We ran PET-OMat-S (machine-learned potential) on low cristobalite (O2Si) and found that its cell volume is 183.3 Å³ and its number of formula units Z is 4.